Within DFT (r2SCAN), PdSeO4 (C2/c) is found to have an elastic tensor component C11 of 66.7 GPa, an elastic tensor component C12 of 20.6 GPa, an elastic tensor component C13 of 23.2 GPa, an elastic tensor component C22 of 18.2 GPa, an elastic tensor component C23 of 17.5 GPa and an elastic tensor component C33 of 59.6 GPa.

Within DFT (r2SCAN), Hf2ZnGa3 (Cmmm) is found to have an elastic tensor component C44 of 85.5 GPa, an elastic tensor component C55 of 97.0 GPa and an elastic tensor component C66 of 73.5 GPa.

Within DFT (r2SCAN), Y2CuTiS5 (Cmc2_1) is found to have an elastic tensor component C44 of 45.0 GPa, an elastic tensor component C55 of 52.9 GPa and an elastic tensor component C66 of 40.1 GPa.

Within r2SCAN+rVV10, La6RhP2S3 (C2/m) is found to have an elastic tensor component C44 of 61.5 GPa, an elastic tensor component C55 of 36.7 GPa, an elastic tensor component C66 of 33.7 GPa, an elastic tensor component C15 of 16.5 GPa, an elastic tensor component C25 of -7.0 GPa and an elastic tensor component C35 of -2.8 GPa.